First-principles data

r2SCAN+rVV10 gives RbPaCl<sub>6</sub> (R-3) a cell volume V (hexagonal axes) of 707.5 Å³ and a number of formula units Z of 3.
r2SCAN+rVV10 predicts that InPO<sub>4</sub>·H<sub>2</sub>O (P-1) has a cell volume V of 181.6 Å³ and a number of atoms in the cell of 18.
DFT-PBEsol gives ZrNiSi<sub>2</sub> (Cmcm) a cell volume V (Z = 4) of 229.6 Å³ and a volume per atom of 14.35 Å³.
r2SCAN+rVV10 predicts that C<sub>12</sub>H<sub>20</sub>N<sub>14</sub>Ni (P-1) has a cell volume V of 391.0 Å³, a number of atoms in the cell of 47 and a volume per atom of 8.320 Å³.
DFT (r2SCAN) predicts that hexagonal PrRh₃B₂ (P6/mmm) has a cell volume V (6 atoms) of 81.30 Å³.
DFT-PBEsol predicts that IrCo (R-3m) has a cell volume V (hexagonal axes) of 74.65 Å³ and a number of atoms in the cell of 6.
DFT (r2SCAN) predicts that MnVS<sub>3</sub> (P2<sub>1</sub>/m) has a cell volume V of 175.7 Å³ and a number of atoms in the cell of 10.
r2SCAN+U predicts that Ca2Os2O7 (Fd-3m) has a cell volume V (88 atoms) of 1079 Å³ and a volume per atom of 12.26 Å³.
PET-OMat-S (machine-learned potential) predicts that rock salt sodium fluoride has a cell volume V of 103.5 Å³, a number of atoms in the cell of 8 and a volume per atom of 12.93 Å³.
DFT (r2SCAN) gives ZrV2C (Cmcm) a cell volume V (Z = 4) of 205.7 Å³.
DFT (r2SCAN) gives Cu<sub>4</sub>TaO<sub>4</sub> (P2) a cell volume V (72 atoms) of 925.2 Å³.
SevenNet-l3i5 (machine-learned potential) predicts that EuBi<sub>3</sub> (P4/mmm) has a cell volume V of 127.3 Å³, a number of formula units Z of 1 and a volume per atom of 31.82 Å³.
DFT (r2SCAN) predicts that Li<sub>6</sub>Sn<sub>2</sub>O<sub>7</sub> (P-1) has a cell volume V of 153.6 Å³, a number of atoms in the cell of 15 and a volume per atom of 10.24 Å³.
r2SCAN+rVV10 predicts that NaYCdO<sub>3</sub> (C2/m) has a cell volume V (24 atoms) of 317.3 Å³ and a volume per atom of 13.22 Å³.
DFT-PBEsol predicts that Ca<sub>2</sub>Ag<sub>5</sub>AuGa<sub>4</sub> (Immm) has a cell volume V of 455.4 Å³, a number of formula units Z of 2 and a volume per atom of 18.98 Å³.
PET-OMat-S (machine-learned potential) gives Mn<sub>2</sub>Fe<sub>4</sub>CoNi<sub>4</sub>Pd (Pmm2) a cell volume V of 137.4 Å³ and a number of formula units Z of 1.
DFT-PBE gives ZnTe (F-43m) a cell volume V of 236.1 Å³ and a number of formula units Z of 4.
DFT-PBEsol predicts that monoclinic ScInF₄ (C2/c) has a cell volume V (24 atoms) of 386.9 Å³.
rev-vdW-DF2 gives MgAl<sub>2</sub>SiN<sub>4</sub> (Pmn2<sub>1</sub>) a cell volume V (Z = 2) of 170.4 Å³ and a volume per atom of 10.65 Å³.
optB86b-vdW predicts that Ca<sub>2</sub>YN<sub>2</sub> (P-3m1) has a cell volume V of 97.45 Å³ and a number of atoms in the cell of 5.
r2SCAN+rVV10 predicts that thoreaulite (SnTa<sub>2</sub>O<sub>6</sub>) has a cell volume V (36 atoms) of 461.2 Å³ and a volume per atom of 12.81 Å³.
rVV10 predicts that SiH<sub>2</sub>ClI (Pna2<sub>1</sub>) has a cell volume V (Z = 8) of 922.0 Å³ and a volume per atom of 23.05 Å³.
DFT (r2SCAN) gives ZrTiCoNiGe<sub>2</sub> (Pm) a cell volume V of 174.9 Å³, a number of formula units Z of 2 and a volume per atom of 14.58 Å³.
PBE+D3(BJ) predicts that Nb<sub>2</sub>SeTe<sub>3</sub> (P3m1) has a cell volume V of 146.5 Å³ and a number of formula units Z of 1.